With r2SCAN+U+rVV10, we obtain for Ti(HPO3)2 (space group P-3) a m_e* (DOS) of 16 m₀, an effective density of states for electrons at T = 300 K of 1.6e+21 cm^-3, a spacing of the two lowest CBs of 0.01 eV, an effective mass (holes) of 5.0 m₀, a hole DOS effective mass of 15 m₀ and an effective valence band density of states (300 K) of 1.4e+21 cm^-3.
Calculations on VP₃O₉ (space group P2₁2₁2₁) with r2SCAN+U yield a m_e* (DOS) of 8.6 m₀, an effective density of states for electrons at T = 300 K of 6.3e+20 cm^-3, a gap to the next-higher conduction band in the same spin channel of 0.00 eV, a ΔE from CBM to opposite-spin CBM of 1.28 eV, an effective mass (holes) of 25 m₀ and a hole DOS effective mass of 10 m₀.